ScIrCoIn [No. 216] / HSE06 / unit cell volume (16 atoms) 250.5 Å³
CsCu6P2 [P4/mmm] / PBE / unit cell volume (9 atoms) 166.1 Å³
GGG (Gd3Ga5O12) / rVV10 / unit-cell volume 1978 Å³ / number of atoms in the cell 160
Ba4Pd3Si2P3 [No. 146] / r2SCAN / volume of the conventional unit cell (hexagonal axes, 36 atoms) 872.3 Å³ / volume per atom 24.23 Å³
Al2SnTe [No. 122] / WC / unit cell volume (Z = 4) 486.9 Å³
Li2FeNi3O8 [No. 166] / PBE (remark: doubtful) / volume of the unit cell (hexagonal axes, 42 atoms) 400.2 Å³ / volume per atom 9.529 Å³
AlNbO4 [No. 216] / r2SCAN+D3(BJ)-ATM / unit-cell volume (Z = 4) 564.6 Å³
LaOH [No. 166] / MACE-MPA-0 (machine-learned potential) / unit-cell volume (hexagonal axes) 281.8 Å³ / number of formula units Z 6 / volume per atom 15.66 Å³
ordered Pb2SnSTe1.5Se0.5 [No. 8] / HSE06 / conventional cell volume (24 atoms) 735.0 Å³
FeMnPtPd2Ni3 [No. 6] / PET-OMat-S (machine-learned potential) / unit cell volume (Z = 1) 106.0 Å³
SbGa2Al3N6 [No. 8] / MACE-MPA-0 (machine-learned potential) (remark: doubtful: the cells may differ in a second way, such as a distortion that only some of them made, so their differences needn't come from the stated change) / unit cell volume 294.0 Å³ / number of atoms in the cell 24 / volume per atom 12.25 Å³
Fe2Pt7 [No. 162] / MACE-MPA-0 (machine-learned potential) / cell volume 135.4 Å³ / number of atoms in the cell 9
GaSe [No. 61] / vdW-DF-cx / unit cell volume (16 atoms) 362.1 Å³
Ca7CdO8 [Fm-3m] / r2SCAN / volume of the unit cell (Z = 4) 874.2 Å³ / volume per atom 13.66 Å³
TiNb2N3 [P-6m2] / LDA / unit-cell volume 60.15 Å³ / number of atoms in the cell 6 / volume per atom 10.03 Å³
TlAc4Te3 [No. 139] / r2SCAN+rVV10 / unit cell volume 606.9 Å³ / number of atoms in the cell 16 / volume per atom 37.93 Å³
LaAlGa2O6 [R-3] / MACE-MPA-0 (machine-learned potential) / unit-cell volume (hexagonal axes, Z = 3) 383.0 Å³ / volume per atom 12.77 Å³
ordered AgAsS1.5Se1.5 [No. 8] / PBE / cell volume 484.1 Å³ / number of atoms in the cell 20
GaPSiTe [No. 156] / PBEsol+D3(BJ) (remark: doubtful: it relaxed to a cell whose proportions differ from the given one's by over 8%) / volume of the conventional unit cell (4 atoms) 89.77 Å³
LiAlI4 [No. 50] / PET-OMat-S+D3(BJ) (machine-learned potential) / conventional cell volume (Z = 2) 444.7 Å³
Fe2Co5 [No. 2] / r2SCAN / conventional cell volume 78.40 Å³ / number of atoms in the cell 7
Y2O2Te [No. 164] / r2SCAN / cell volume V (5 atoms) 95.05 Å³ / volume per atom 19.01 Å³
LiAlTe2 [No. 122] / PET-OMAD-S (machine-learned potential) / volume of the conventional unit cell 470.9 Å³ / number of atoms in the cell 16
AgCuCdSnSeS3 [No. 1] / PET-OMat-S (machine-learned potential) / volume of the conventional unit cell 193.9 Å³ / number of atoms in the cell 8